[HSE06 + spin-orbit coupling] 3R-molybdenum diselenide, p-type conduction: maximum S²σ/τ at 300 K = 7.1 ×10¹⁰ W/(m K² s), maximum S²σ/τ at 600 K = 22 ×10¹⁰ W/(m K² s), maximum S²σ/τ at 900 K = 41 ×10¹⁰ W/(m K² s)
[a learned potential] glassy Si–Te (16 at.% Si and 84 at.% Te): dens. = 5.079 g/cm^3, atomic density = 27.386 atoms/nm³, average coordination = 2.508
[r²SCAN+rVV10] Pmc21 InGaN2(010) [wurtzite (10-10)] on P3121 Se(10-10): ideal work of separation (W_sep) = 1.06 J/m^2, shortest interatomic distance across the interface = 1.90 Å, interface dipole barrier = -0.77 eV
[GFN1-xTB (tight binding)] Sn3SiGe4 (Amm2), +1% biaxial (100) strain at constant perpendicular cell length: wavenumber of the lowest-lying optical phonon at the Brillouin zone centre (negative if imaginary) = 37.04 1/cm
[r2SCAN meta-GGA] SrTi(PO4)2 (C2/c): ε(0) = 11.9
[EAM (force field)] PtCo3 (Pm-3m): longitudinal sound velocity vl (polycrystalline) = 4.522 km/s, transverse elastic wave velocity in the polycrystal = 2.049 km/s, Debye temperature from elastic constants = 301.6 K
[r²SCAN with HSE06 band edges] PdSn3 on BP(001) (remark: this method failed its lab check): electron injection barrier = 0.73 eV, hole injection barrier = 1.22 eV
[r2SCAN meta-GGA] Na2Cu7O2(SeO3)4Cl4 (P-1): energy above hull (E_hull) = 0.0 meV/atom, atomisation energy per atom = 3.70 eV per atom, crystallographic density Dx = 4.12 g/cm^3
[r²SCAN+rVV10] alpha-zirconium nitride iodide (Pmmn): calculated Eg^dir (with SOC) = 1.50 eV
[rMS-RPBEl] K4AgAu3C8 (Fmmm) (remark: doubtful: it includes the strain energy of another functional's geometry): formation energy per atom = 0.18 eV per atom
[PET-OMAD-S (machine-learned potential)] GeSi5C2 (Amm2): wavenumber of the lowest-lying optical phonon at the Brillouin zone centre (negative if imaginary) = 114.5 1/cm
[MACE-MPA-0 (machine-learned potential)] SrHg2Al2 (I4/mmm): average volume per atom = 24.2 Å³ per atom
[r²SCAN+rVV10] GaSF (P3m1): me* (∥ ab) = 0.22 m0, c-axis electron effective mass = 0.83 m0
[r²SCAN+U] Ba2CaCo2O6 (R-3m): band-gap shift per unit pressure = -15.5 meV/GPa, calculated band gap volume deformation potential = 1.06 eV, calculated volume deformation potential of the minimum direct band gap = 1.16 eV, logarithmic volume derivative of the magnetic moment = 0.04, bulk modulus of elasticity = 68.4 GPa
[r2SCAN meta-GGA] BaGeSi (Pmmm): D(EF) = 0.35 per eV per atom
[r²SCAN+rVV10] RbBeCrTe3 (Cmcm): magnitude of e²qQ/h at the Be site = 0.196 MHz, max. NQR freq. (Be) = 0.107 MHz, principal EFG component Vzz at the Cr site = 2.11 ×10²¹ V/m², quadrupole asymmetry parameter for chromium = 0.56, magnitude of e²qQ/h at the Cr site = 7.64 MHz, max. NQR freq. (Cr) = 4.02 MHz
[r²SCAN+rVV10] Ge2AsTe6 (C2/c), interstitial phosphorus (remark: with the framework broken): P–host binding energy for a single guest atom = -0.31 eV
[r²SCAN+rVV10] Tl6SI4 (P4/mnc): bulk elastic modulus = 16 GPa
[r2SCAN meta-GGA] Mg3Zn2Ga4 (C2/m): resistivity–mean free path product along the worst axis = 16.3 ×10⁻¹⁶ Ω m²
[r²SCAN+rVV10] C10H18N2O7Zn (P-1): bulk elastic modulus = 25 GPa
[HSEsol] HfZrRuN3 (P3m1): D(E) averaged from about 0.2 eV below to about 0.2 eV above EF = 0.278 states/eV per atom
[r2SCAN meta-GGA] Cu2BSe3 (Cmc2_1): interband ε2 at 0.5 eV = 29, interband ε2 at 0.75 eV = 23, interband ε2 at 1 eV = 9.7, interband ε2 at 1.25 eV = 5.5, interband ε2 at 1.5 eV = 2.5, interband ε2 at 2 eV = 0.63
[r²SCAN+U shifted to the HSE06 gap] Fe(SeO3)F (P21/c): static index of refraction (electronic only) = 1.95, high-frequency dielectric constant = 3.80, optical constant n at 589 nm = 2.02, static electronic birefringence = 0.173, birefringence Δn at 589 nm = 0.202, Abbe's number = 18
[r2SCAN meta-GGA] HfCr5P3 (P2_1/m): logarithmic volume derivative of the magnetic moment = 3.07, bulk modulus of elasticity = 118 GPa